Computed values

compound; space group; method; remark; result
Tl2SeO4; Pnma; r2SCAN+rVV10; -; net moment m per formula unit 0.00 μ_B
LiAgAlBS4; I-4; r2SCAN meta-GGA; -; net moment per formula unit 0.00 μB
monoclinic W2Mg4O9; C2/c, monoclinic; r2SCAN+U; the magnetic order is undecided; net moment per formula unit 2.00 μB
monoclinic titanium triselenide (TiSe3); P21/m, monoclinic; optB86b-vdW; -; net magnetic moment 0.00 μB/formula unit
orthorhombic molybdenum ferrite (Fe2MoO4); Imma, orthorhombic; r2SCAN+U; -; magnetic moment per formula unit 1.00 μB
LiZnGa; P-3m1; r2SCAN meta-GGA; -; net magnetic moment 0.00 μB per formula unit
hexagonal Ti6Si2B; P-62m, hexagonal; r2SCAN meta-GGA; -; total spin moment 0.00 μB/formula unit
Ta3B2C2; P-6m2; DFT (PBEsol); -; total spin moment 0.00 μB/formula unit